{"formula": "V2InN", "sg": "P63/mmc", "xc": "PBEsol+DMFT", "electronic heat capacity coefficient γ [mJ/(mol K²)]": 9.548}
{"formula": "Na2O2", "sg": "P-62m", "experiment": "heat capacity = 89.24 J/(mol K) (298 K)", "xc": "DFT-r2SCAN", "isochoric heat capacity (50 K) [J/(mol K)]": 9.6, "isochoric heat capacity (100 K) [J/(mol K)]": 38.8, "isochoric heat capacity (200 K) [J/(mol K)]": 71.6, "isochoric heat capacity (298 K) [J/(mol K)]": 83.6, "isochoric heat capacity (600 K) [J/(mol K)]": 94.8, "isochoric heat capacity (1000 K) [J/(mol K)]": 98.0}
{"formula": "CuSn", "sg": "Cmcm", "xc": "DFT-r2SCAN", "energy above hull [meV/atom]": 97, "cohesive energy [eV/atom]": 3.48, "states at Fermi level [per eV per atom]": 0.31, "unenhanced Sommerfeld coefficient [mJ/(mol K²)]": 1.46, "density [g/cm³]": 8.31, "formation energy with spin-orbit coupling [eV/atom]": 0.100}
{"formula": "PtCo3Pd", "sg": "Imm2", "case": "on the lattice of FeCo3Pd", "xc": "PBEsol+DMFT", "electronic heat capacity coefficient γ [mJ/(mol K²)]": 72.55}
{"formula": "MgRh2ZnGa2", "sg": "P-3m1", "xc": "PBEsol+DMFT", "electronic heat capacity coefficient γ [mJ/(mol K²)]": 5.526}
{"formula": "Ta12O29", "sg": "C2/m", "xc": "DFT-r2SCAN", "energy above hull [meV/atom]": 19, "cohesive energy [eV/atom]": 7.38, "states at Fermi level [per eV per atom]": 0.22, "unenhanced Sommerfeld coefficient [mJ/(mol K²)]": 20.9, "density [g/cm³]": 7.65, "formation energy with spin-orbit coupling [eV/atom]": -3.037}
{"formula": "Sc3Ni2Zn3", "sg": "P-62m", "xc": "DFT-r2SCAN", "energy above hull [meV/atom]": 45, "cohesive energy [eV/atom]": 3.64, "states at Fermi level [per eV per atom]": 0.64, "unenhanced Sommerfeld coefficient [mJ/(mol K²)]": 12.16, "density [g/cm³]": 5.65}
{"formula": "Y8SnSb5", "sg": "I-4", "xc": "r2SCAN+rVV10", "energy above hull [meV/atom]": 40, "cohesive energy [eV/atom]": 4.89, "states at Fermi level [per eV per atom]": 0.57, "unenhanced Sommerfeld coefficient [mJ/(mol K²)]": 18.6, "density [g/cm³]": 6.13, "formation energy with spin-orbit coupling [eV/atom]": -1.160}
{"formula": "a-Si26.1B8.7O65.2", "xc": "r2SCAN+rVV10", "remark": "a learned potential made the glass; the cells have voids", "vibrational entropy at 300 K [k_B per atom]": 1.67, "zero-point energy [meV/atom]": 111}
{"formula": "NbAu2", "sg": "I4/mmm", "xc": "PBEsol+DMFT", "electronic heat capacity coefficient γ [mJ/(mol K²)]": 5.028}
{"formula": "a-Al13.6Hf10.5Nb9.8O66", "xc": "r2SCAN+rVV10", "remark": "a learned potential made the glass", "vibrational entropy at 300 K [k_B per atom]": 2.08, "zero-point energy [meV/atom]": 77.6}
{"formula": "SiS2", "sg": "I-43m", "experiment": "SiS2 (Ibam): standard entropy = 80.33 J/(mol K) (298 K)", "xc": "a learned potential, harmonic, on a structure that the potential relaxed and DFT didn't", "ratio of the lowest phonon gap's upper edge to its lower (1 if there is no gap) by a learned potential": 1.08, "zero-point energy by a learned potential [meV per atom]": 58.6, "vibrational entropy at 298 K by a learned potential [J/(mol K)]": 68.4}
{"formula": "compound AuAl", "xc": "DFT-r2SCAN", "volume change on forming from the elements [%]": 2.63, "heat of formation [kJ/mol]": -78.0, "energy above competing phases [kJ/mol]": -0.76}
{"formula": "TaNiCuAl", "sg": "F-43m", "xc": "DFT-PBEsol", "lowest optical phonon at the zone centre (negative if imaginary) [cm⁻¹]": 147.2, "mean linear thermal expansion coefficient at 300 K [10⁻⁶/K]": 9.709, "mean Grüneisen parameter at 300 K": 1.913, "heat capacity at constant pressure at 300 K [J/(mol K)]": 95.96, "entropy at 298.15 K [J/(mol K)]": 135.68}
{"formula": "La2SiN3", "sg": "Cmce", "xc": "DFT-r2SCAN", "energy above hull [meV/atom]": 35, "cohesive energy [eV/atom]": 5.99, "states at Fermi level [per eV per atom]": 0.31, "unenhanced Sommerfeld coefficient [mJ/(mol K²)]": 4.38, "density [g/cm³]": 6.44}
{"formula": "FeGeOTe", "sg": "P4/nmm", "xc": "DFT-r2SCAN", "energy above hull [meV/atom]": 217, "cohesive energy [eV/atom]": 3.96, "states at Fermi level [per eV per atom]": 0.25, "unenhanced Sommerfeld coefficient [mJ/(mol K²)]": 2.32, "density [g/cm³]": 6.18, "formation energy with spin-orbit coupling [eV/atom]": -0.537}
{"formula": "Co3Be2Ge", "sg": "P-3m1", "xc": "DFT-r2SCAN", "energy above hull [meV/atom]": 0.0, "cohesive energy [eV/atom]": 4.48, "states at Fermi level [per eV per atom]": 0.25, "unenhanced Sommerfeld coefficient [mJ/(mol K²)]": 3.60, "density [g/cm³]": 7.74}
{"formula": "Mn3CuAl4", "sg": "Pmmm", "case": "-2.4% biaxial strain in the (001) plane", "xc": "PBEsol+DMFT", "electronic heat capacity coefficient γ [mJ/(mol K²)]": 96.32}
{"formula": "Ag7PbF12", "sg": "Cm", "xc": "DFT-r2SCAN", "energy above hull [meV/atom]": 34, "cohesive energy [eV/atom]": 3.10, "states at Fermi level [per eV per atom]": 0.24, "unenhanced Sommerfeld coefficient [mJ/(mol K²)]": 11.2, "density [g/cm³]": 6.46, "formation energy with spin-orbit coupling [eV/atom]": -1.404}
{"formula": "La2Ir3NiP4", "sg": "P-4m2", "case": "+3.6% shear strain between [110] and [001]", "xc": "PBEsol+DMFT", "remark": "doubtful: the cells may differ in a second way, such as a distortion that only some of them made, so their differences needn't come from the stated change", "electronic heat capacity coefficient γ [mJ/(mol K²)]": 13.12}
{"formula": "La3TeS2", "sg": "P-3m1", "xc": "r2SCAN+rVV10", "energy above hull [meV/atom]": 18, "cohesive energy [eV/atom]": 5.80, "states at Fermi level [per eV per atom]": 0.54, "unenhanced Sommerfeld coefficient [mJ/(mol K²)]": 7.68, "density [g/cm³]": 6.04, "formation energy with spin-orbit coupling [eV/atom]": -2.239}
{"formula": "a-W12.6Pb6.9Te11.9O68.6", "xc": "r2SCAN+rVV10", "remark": "a learned potential made the glass", "vibrational entropy at 300 K [k_B per atom]": 3.03, "zero-point energy [meV/atom]": 65.0}
{"formula": "YPtGeSi", "sg": "Cmcm", "xc": "DFT-r2SCAN", "energy above hull [meV/atom]": 0.0, "cohesive energy [eV/atom]": 5.60, "states at Fermi level [per eV per atom]": 0.26, "unenhanced Sommerfeld coefficient [mJ/(mol K²)]": 2.44, "density [g/cm³]": 8.50, "formation energy with spin-orbit coupling [eV/atom]": -1.006}
{"formula": "L12 CrNi3", "sg": "Pm-3m", "xc": "DFT-r2SCAN", "energy above hull [meV/atom]": 22, "cohesive energy [eV/atom]": 4.34, "states at Fermi level [per eV per atom]": 1.03, "unenhanced Sommerfeld coefficient [mJ/(mol K²)]": 9.76, "density [g/cm³]": 8.62}
{"formula": "Ca2Pd4Ga3Ge", "sg": "P-4m2", "xc": "DFT-r2SCAN", "energy above hull [meV/atom]": 44, "cohesive energy [eV/atom]": 4.03, "states at Fermi level [per eV per atom]": 0.53, "unenhanced Sommerfeld coefficient [mJ/(mol K²)]": 12.5, "density [g/cm³]": 6.97}
{"formula": "Y2CoRu", "sg": "Fm-3m", "xc": "DFT-r2SCAN", "energy above hull [meV/atom]": 69, "cohesive energy [eV/atom]": 5.01, "states at Fermi level [per eV per atom]": 0.58, "unenhanced Sommerfeld coefficient [mJ/(mol K²)]": 5.48, "density [g/cm³]": 7.12}
{"formula": "Ti3CuN", "sg": "Cmcm", "xc": "DFT-r2SCAN", "energy above hull [meV/atom]": 0.0, "cohesive energy [eV/atom]": 5.49, "states at Fermi level [per eV per atom]": 0.74, "unenhanced Sommerfeld coefficient [mJ/(mol K²)]": 8.70, "density [g/cm³]": 5.63}
{"formula": "Y3Rh6Si5", "sg": "Pmmn", "xc": "DFT-r2SCAN", "energy above hull [meV/atom]": 61, "cohesive energy [eV/atom]": 5.99, "states at Fermi level [per eV per atom]": 0.37, "unenhanced Sommerfeld coefficient [mJ/(mol K²)]": 12.2, "density [g/cm³]": 7.24}
{"formula": "SnCSi6", "sg": "P-42m", "xc": "PET-OMAD-S (machine-learned potential)", "lowest optical phonon at the zone centre (negative if imaginary) [cm⁻¹]": 76.58, "mean linear thermal expansion coefficient at 300 K [10⁻⁶/K]": 3.338, "mean Grüneisen parameter at 300 K": 0.526, "heat capacity at constant pressure at 300 K [J/(mol K)]": 161.12, "entropy at 298.15 K [J/(mol K)]": 174.64}
{"formula": "BaRu2P2", "sg": "Fmmm", "xc": "PBEsol+DMFT", "electronic heat capacity coefficient γ [mJ/(mol K²)]": 4.305}
{"formula": "Hg3MoF6", "sg": "C2/m", "xc": "r2SCAN+U+rVV10", "energy above hull [meV/atom]": 49, "states at Fermi level [per eV per atom]": 0.08, "unenhanced Sommerfeld coefficient [mJ/(mol K²)]": 1.9, "density [g/cm³]": 8.29, "formation energy with spin-orbit coupling [eV/atom]": -1.884}
{"formula": "Ba2SrSO6", "sg": "Fm-3m", "xc": "PET-OMAD-S (machine-learned potential)", "lowest optical phonon at the zone centre (negative if imaginary) [cm⁻¹]": 110.9, "mean linear thermal expansion coefficient at 300 K [10⁻⁶/K]": 11.34, "mean Grüneisen parameter at 300 K": 1.729, "heat capacity at constant pressure at 300 K [J/(mol K)]": 195.4, "entropy at 298.15 K [J/(mol K)]": 214.6}